DFT results

With DFT (r2SCAN), we obtain for Ti6Sb2S (P-62m) an optical dielectric constant (real part, 633 nm) of -6.7 and an imaginary part of the dielectric constant at a wavelength of 633 nm of 21. Calculations on TiSnO4 (Cm) with DFT (r2SCAN) yield an E_above_hull of 34 meV atom⁻¹, a cohesive energy of the solid of 5.78 eV atom⁻¹, a volumetric mass density of 5.64 g/cc and a DFT+SOC formation energy of -2.559 eV atom⁻¹. Calculations on NbRuSi (I4mm) with PET-OMat-S (machine-learned potential) (remark: without LO-TO splitting) yield a top zone-centre optical mode of 363 cm-1. With r2SCAN+rVV10, we obtain for hexagonal WS2(0001) on top of cubic ZnS(110) a work per unit area to separate the interface into two free surfaces of 0.260 J m⁻², a closest atomic contact across the interface of 3.38 Å and an interface dipole potential of -0.0654 eV.